Q: What does r2SCAN meta-GGA give for the yttrium gold oxide YAuO2 in P6_3/mmc, hexagonal?
A: The total magnetic moment per atom is 0.00 Bohr magnetons per atom.

Task: estimate the r²SCAN+rVV10 result for LaRuAsO in P4/nmm, tetragonal.
Answer: calculated energy band gap 0.00 eV

Q: What does vdW-DF-C09 give for TaP (tantalum phosphide) in P-6m2, hexagonal?
A: The atomic volume is 15.6 Å^3/atom.

Task: estimate the r2SCAN meta-GGA result for Li3In2 in R-3m.
Answer: N(E) within ~0.2 eV of EF 0.203 states/eV per atom

Q: What does PET-OMAD-S (machine-learned potential) give for the zirconium scandium nickel silicide ZrScNi4Si4 in Cmmm, orthorhombic?
A: The isotropic aggregate VS is 3.287 km/s and the Debye characteristic temperature from elastic data is 460.6 K.

Task: estimate the r2SCAN meta-GGA result for Zn3TeO6 in R-3.
Answer: E_form -1.44 eV atom⁻¹

Task: estimate the GW (G0W0 from r²SCAN) result for the barium praseodymium niobium oxide Ba2PrNbO6 in P2_1/c, monoclinic (remark: 4f levels left out).
Answer: calculated energy band gap 4.97 eV

Task: estimate the DFT (PBE) result for TaIrB in Pmma.
Answer: ρ_calc 16.88 g/cc, E_hull (compound itself excluded from the hull) 93 meV/atom, cohesive energy 7.87 eV atom⁻¹ and D(EF) 0.37 per eV per atom